Computed values

rev-vdW-DF2 run on CuIn2PS2 in I-4m2, no. 119 finished: average volume per atom = 23 Å3/atom
DFT (r2SCAN) run on MgBe2P2 in P-3m1, no. 164 finished: average volume per atom = 14 Å3/atom
hybrid DFT (HSE06) run on SrAuSi in I-4m2, no. 119 finished: average volume per atom = 25 Å3/atom
r²SCAN+rVV10 run on Cs5InCl6 in C2/m, no. 12 finished: average volume per atom = 40 Å3/atom